First-principles data

## NiSnO3 (R-3), -2.25% uniaxial strain along [11-20]
hybrid DFT (HSE06) results
lowest optical phonon at the zone centre (negative if imaginary): 149.8 cm⁻¹

## B6 Cr1 V2 (No. 191)
MACE-MPA-0 (machine-learned potential) results
lowest optical phonon at the zone centre (negative if imaginary): 213.1 cm⁻¹

## B3NP2 (Imm2), +2.4% uniaxial strain along [001]
DFT-PBEsol results
lowest optical phonon at the zone centre (negative if imaginary): 286.7 cm⁻¹
mean lattice thermal conductivity at 300 K: 113.6 W/(m K)
mean lattice thermal conductivity at 300 K with a single isotope of each element: 119.4 W/(m K)

## Pb2Ge3C (Cm), at 2 GPa
MACE-MPA-0 (machine-learned potential) results
lowest optical phonon at the zone centre (negative if imaginary): 41.72 cm⁻¹

## beta-PbO2 (P42/mnm), +1.2% biaxial strain in the (100) plane
DFT (r2SCAN) results
lowest optical phonon at the zone centre (negative if imaginary): 59.78 cm⁻¹

## Mn1 Rh4 Zr5 (No. 123)
PET-OMat-S (machine-learned potential) results
lowest optical phonon at the zone centre (negative if imaginary): 35.87 cm⁻¹

## Sc2ZnAl3 (R-3m), +1.5% biaxial strain in the (0001) plane, other dimensions held
PET-OMat-S (machine-learned potential) results
lowest optical phonon at the zone centre (negative if imaginary): 103.8 cm⁻¹

## As1 Ba2 Br1 (No. 166)
PBEsol+D3(BJ) results
lowest optical phonon at the zone centre (negative if imaginary): 84.61 cm⁻¹

## C3 Si1 Ta1 W1 (No. 156)
DFT-PBEsol results
lowest optical phonon at the zone centre (negative if imaginary): 71.27 cm⁻¹

## tin(IV) oxide (No. 87)
DFT-PBEsol results
lowest optical phonon at the zone centre (negative if imaginary): 84.44 cm⁻¹

## Au1 Ba2 Cu1 (No. 225)
AM05 results
lowest optical phonon at the zone centre (negative if imaginary): 51.64 cm⁻¹

## MgCd3Hg2S6 (P3m1), +1.6% uniaxial strain along [11-20]
SevenNet-l3i5+D3(BJ) (machine-learned potential) results
lowest optical phonon at the zone centre (negative if imaginary): 18.26 cm⁻¹

## BaIrRhO6 (P312), -1% uniaxial strain along [0001]
DFT (r2SCAN) results
lowest optical phonon at the zone centre (negative if imaginary): 87.75 cm⁻¹

## Bi1 F5 Ge1 (No. 15), on the lattice of SnBiF5
DFT (r2SCAN) results
remark: doubtful: it relaxed to a cell whose proportions differ from the given one's by over 8%
lowest optical phonon at the zone centre (negative if imaginary): -208.7 cm⁻¹
mean electronic relative permittivity: 2.786
long-wavelength refractive index (mean over directions): 1.669

## Ag2 Al1 Cu2 In1 Zr2 (No. 115)
MACE-MPA-0 (machine-learned potential) results
lowest optical phonon at the zone centre (negative if imaginary): 29.18 cm⁻¹

## As1 Ga6 P4 Sb1 (No. 156)
PET-OMAD-S (machine-learned potential) results
lowest optical phonon at the zone centre (negative if imaginary): 36.63 cm⁻¹
mean lattice thermal conductivity at 300 K: 14.52 W/(m K)
lattice thermal conductivity across the c axis at 300 K: 17.76 W/(m K)
lattice thermal conductivity along the c axis at 300 K: 8.035 W/(m K)
mean lattice thermal conductivity at 300 K with a single isotope of each element: 14.97 W/(m K)

## Cu2ZnSiS2Te2 (C2)
PET-OMat-S (machine-learned potential) results
lowest optical phonon at the zone centre (negative if imaginary): 60.98 cm⁻¹

## Zr4GaSiC2 (P-6m2)
hybrid DFT (HSE06) results
lowest optical phonon at the zone centre (negative if imaginary): 76.90 cm⁻¹

## SrSbPO6 (P312), on the lattice of SrSbAsO6
DFT (r2SCAN) results
lowest optical phonon at the zone centre (negative if imaginary): 115.6 cm⁻¹
mean electronic relative permittivity: 3.257
long-wavelength refractive index (mean over directions): 1.805
birefringence (extraordinary less ordinary index): -0.202

## zirconium trisulphide (No. 11), +3% uniaxial strain along [010]
HSE06+D3(BJ) results
lowest optical phonon at the zone centre (negative if imaginary): 85.37 cm⁻¹

## P2 S1 Se2 (No. 12), on the lattice of As2SSe2
r2SCAN+D3(BJ) results
lowest optical phonon at the zone centre (negative if imaginary): -132.7 cm⁻¹

## Au1 Mg1 Zn2 (No. 139)
BEEF-vdW results
lowest optical phonon at the zone centre (negative if imaginary): 88.07 cm⁻¹

## Al2 La1 Pd5 (No. 139)
PET-OMat-S (machine-learned potential) results
lowest optical phonon at the zone centre (negative if imaginary): 73.98 cm⁻¹

## In4 S3 Se1 (No. 8)
rVV10 results
lowest optical phonon at the zone centre (negative if imaginary): 42.74 cm⁻¹

## Zr4Ir3RhPt4Zn4 (P-43m)
MACE-MPA-0 (machine-learned potential) results
lowest optical phonon at the zone centre (negative if imaginary): 19.30 cm⁻¹

## Al3 Rh1 Ru2 (No. 65), on the lattice of Ru2NiAl3
hybrid DFT (HSE06) results
lowest optical phonon at the zone centre (negative if imaginary): 141.9 cm⁻¹

## Ca1 Rh2 (No. 227)
BLYP results
lowest optical phonon at the zone centre (negative if imaginary): 87.86 cm⁻¹

## Cl2 Hf1 Se1 (No. 160)
DFT (LDA) results
lowest optical phonon at the zone centre (negative if imaginary): 117.4 cm⁻¹

## 2H-silver aluminium oxide, -0.75% biaxial strain in the (11-20) plane
GAM results
lowest optical phonon at the zone centre (negative if imaginary): 45.57 cm⁻¹
mean electronic relative permittivity: 5.234
long-wavelength refractive index (mean over directions): 2.288

## Ag1 Hg2 In1 Se4 (No. 121)
DFT (r2SCAN) results
lowest optical phonon at the zone centre (negative if imaginary): 20.29 cm⁻¹

## Ti3S (R-3c)
DFT-PBEsol results
lowest optical phonon at the zone centre (negative if imaginary): 46.25 cm⁻¹

## Ge1 In1 Sb1 (No. 186)
DFT-PBEsol results
lowest optical phonon at the zone centre (negative if imaginary): 49.10 cm⁻¹